Computed values

1. double perovskite Cs2NaYF6, n-type conduction: r2SCAN+SOC thermoelectric power (TEP) at 600 K with doping of 1e+18 per cubic centimetre -484 μV/K, thermoelectric power (TEP) at 600 K with doping of 1e+19 per cubic centimetre -289 μV/K, thermoelectric power (TEP) at 600 K with doping of 1e+20 per cubic centimetre -117 μV/K
2. kravtsovite (PdAg2S), n-type conduction: HSE06+SOC thermoelectric power (TEP) at 600 K with doping of 1e+18 per cubic centimetre 2 μV/K, thermoelectric power (TEP) at 600 K with doping of 1e+19 per cubic centimetre 2 μV/K, thermoelectric power (TEP) at 600 K with doping of 1e+20 per cubic centimetre 1 μV/K, thermoelectric power (TEP) at 600 K with doping of 1e+21 per cubic centimetre -20 μV/K
3. Mg2(PO4)Cl (Pna21), p-type conduction: HSE06+SOC (remark: The holes are so heavy that they may hop rather than move in bands, which the calculation assumes) thermoelectric power (TEP) at 600 K with doping of 1e+18 per cubic centimetre 877 μV/K, thermoelectric power (TEP) at 600 K with doping of 1e+19 per cubic centimetre 678 μV/K, thermoelectric power (TEP) at 600 K with doping of 1e+20 per cubic centimetre 480 μV/K, thermoelectric power (TEP) at 600 K with doping of 1e+21 per cubic centimetre 282 μV/K
4. Zr3TiO8 (I-42m), p-type conduction: r2SCAN+SOC thermoelectric power (TEP) at 600 K with doping of 1e+18 per cubic centimetre 813 μV/K, thermoelectric power (TEP) at 600 K with doping of 1e+19 per cubic centimetre 615 μV/K, thermoelectric power (TEP) at 600 K with doping of 1e+20 per cubic centimetre 418 μV/K, thermoelectric power (TEP) at 600 K with doping of 1e+21 per cubic centimetre 227 μV/K
5. Al2CTe (I-42d), p-type conduction: r2SCAN+SOC (remark: The undoped crystal's own electrons and holes change the coefficient by 10 μV/K or more up to 10¹⁸ per cm³ at 900 K, and the second set's often at heavier doping and lower temperature too. Those values hang on the gap, and on giving electrons and holes the same relaxation time. r2SCAN usually makes a gap too narrow. HSE06 gives these bands a gap of 1.26 eV) thermoelectric power (TEP) at 600 K with doping of 1e+18 per cubic centimetre 699 μV/K, thermoelectric power (TEP) at 600 K with doping of 1e+19 per cubic centimetre 501 μV/K, thermoelectric power (TEP) at 600 K with doping of 1e+20 per cubic centimetre 310 μV/K, thermoelectric power (TEP) at 600 K with doping of 1e+21 per cubic centimetre 139 μV/K
6. BaCaMgAs2 (Cmc21), p-type conduction: r2SCAN+SOC (remark: The undoped crystal's own electrons and holes change the coefficient by 10 μV/K or more up to 10¹⁸ per cm³ at 900 K, and the second set's often at heavier doping and lower temperature too. Those values hang on the gap, and on giving electrons and holes the same relaxation time. r2SCAN usually makes a gap too narrow. HSE06 gives these bands a gap of 1.19 eV) thermoelectric power (TEP) at 600 K with doping of 1e+18 per cubic centimetre 521 μV/K, thermoelectric power (TEP) at 600 K with doping of 1e+19 per cubic centimetre 326 μV/K, thermoelectric power (TEP) at 600 K with doping of 1e+20 per cubic centimetre 157 μV/K, thermoelectric power (TEP) at 600 K with doping of 1e+21 per cubic centimetre 58 μV/K
7. BiOS (I4/mmm), holes: r2SCAN+SOC (remark: The undoped crystal's own electrons and holes change the coefficient by 10 μV/K or more up to 10¹⁹ per cm³ at 600 K and up to 10²⁰ at 900 K, and the second set's often at heavier doping and lower temperature too. Those values hang on the gap, and on giving electrons and holes the same relaxation time. r2SCAN usually makes a gap too narrow. HSE06 gives these bands a gap of 0.92 eV) thermoelectric power (TEP) at 600 K with doping of 1e+18 per cubic centimetre 222 μV/K, thermoelectric power (TEP) at 600 K with doping of 1e+19 per cubic centimetre 516 μV/K, thermoelectric power (TEP) at 600 K with doping of 1e+20 per cubic centimetre 338 μV/K, thermoelectric power (TEP) at 600 K with doping of 1e+21 per cubic centimetre 145 μV/K
8. C12H16Br2N2Na2O7S2 (C2), n-type conduction: HSE06+SOC (remark: The electrons are so heavy that they may hop rather than move in bands, which the calculation assumes) thermoelectric power (TEP) at 600 K with doping of 1e+18 per cubic centimetre -784 μV/K, thermoelectric power (TEP) at 600 K with doping of 1e+19 per cubic centimetre -586 μV/K, thermoelectric power (TEP) at 600 K with doping of 1e+20 per cubic centimetre -386 μV/K, thermoelectric power (TEP) at 600 K with doping of 1e+21 per cubic centimetre -180 μV/K
9. C12H12Br2CdN2O2 (P-1), n-type conduction: HSE06+SOC thermoelectric power (TEP) at 600 K with doping of 1e+18 per cubic centimetre -676 μV/K, thermoelectric power (TEP) at 600 K with doping of 1e+19 per cubic centimetre -478 μV/K, thermoelectric power (TEP) at 600 K with doping of 1e+20 per cubic centimetre -280 μV/K, thermoelectric power (TEP) at 600 K with doping of 1e+21 per cubic centimetre -85 μV/K
10. C14 HfAl2 (P63/mmc), n-type conduction: HSE06+SOC thermoelectric power (TEP) at 600 K with doping of 1e+21 per cubic centimetre -34 μV/K
11. K2SrCdSb2 (Pmc21), p-type conduction: HSE06+SOC thermoelectric power (TEP) at 600 K with doping of 1e+18 per cubic centimetre 523 μV/K, thermoelectric power (TEP) at 600 K with doping of 1e+19 per cubic centimetre 329 μV/K, thermoelectric power (TEP) at 600 K with doping of 1e+20 per cubic centimetre 159 μV/K, thermoelectric power (TEP) at 600 K with doping of 1e+21 per cubic centimetre 44 μV/K
12. Bi2Se2S (Immm), n-type conduction: r2SCAN+SOC (remark: The undoped crystal's own electrons and holes change the coefficient by 10 μV/K or more up to 10¹⁸ per cm³ at 300 K, up to 10¹⁹ at 600 K and up to 10²⁰ at 900 K, and the second set's often at heavier doping and lower temperature too. Those values hang on the gap, and on giving electrons and holes the same relaxation time. r2SCAN usually makes a gap too narrow. HSE06 gives these bands a gap of 0.10 eV) thermoelectric power (TEP) at 600 K with doping of 1e+18 per cubic centimetre -41 μV/K, thermoelectric power (TEP) at 600 K with doping of 1e+19 per cubic centimetre -108 μV/K, thermoelectric power (TEP) at 600 K with doping of 1e+20 per cubic centimetre -136 μV/K
13. Ag2BiScS4 (P2/m), holes: r2SCAN+SOC (remark: The undoped crystal's own electrons and holes change the coefficient by 10 μV/K or more up to 10¹⁸ per cm³ at 900 K, and the second set's often at heavier doping and lower temperature too. Those values hang on the gap, and on giving electrons and holes the same relaxation time. r2SCAN usually makes a gap too narrow. HSE06 gives these bands a gap of 1.15 eV) thermoelectric power (TEP) at 600 K with doping of 1e+18 per cubic centimetre 541 μV/K, thermoelectric power (TEP) at 600 K with doping of 1e+19 per cubic centimetre 352 μV/K, thermoelectric power (TEP) at 600 K with doping of 1e+20 per cubic centimetre 210 μV/K, thermoelectric power (TEP) at 600 K with doping of 1e+21 per cubic centimetre 88 μV/K
14. BaCaGeS4 (P21/m), holes: r2SCAN+SOC thermoelectric power (TEP) at 600 K with doping of 1e+18 per cubic centimetre 659 μV/K, thermoelectric power (TEP) at 600 K with doping of 1e+19 per cubic centimetre 461 μV/K, thermoelectric power (TEP) at 600 K with doping of 1e+20 per cubic centimetre 266 μV/K, thermoelectric power (TEP) at 600 K with doping of 1e+21 per cubic centimetre 85 μV/K
15. Bi2Se3 (C2/m), n-type conduction: r2SCAN+SOC (remark: The undoped crystal's own electrons and holes change the coefficient by 10 μV/K or more up to 10¹⁸ per cm³ at 600 K and up to 10¹⁹ at 900 K, and the second set's often at heavier doping and lower temperature too. Those values hang on the gap, and on giving electrons and holes the same relaxation time. r2SCAN usually makes a gap too narrow. HSE06 gives these bands a gap of 0.57 eV) thermoelectric power (TEP) at 600 K with doping of 1e+18 per cubic centimetre -259 μV/K, thermoelectric power (TEP) at 600 K with doping of 1e+19 per cubic centimetre -268 μV/K, thermoelectric power (TEP) at 600 K with doping of 1e+20 per cubic centimetre -117 μV/K, thermoelectric power (TEP) at 600 K with doping of 1e+21 per cubic centimetre -16 μV/K
16. Zn2GaO2N (Cmc21), n-type conduction: HSE06+SOC thermoelectric power (TEP) at 600 K with doping of 1e+18 per cubic centimetre -392 μV/K, thermoelectric power (TEP) at 600 K with doping of 1e+19 per cubic centimetre -203 μV/K, thermoelectric power (TEP) at 600 K with doping of 1e+20 per cubic centimetre -66 μV/K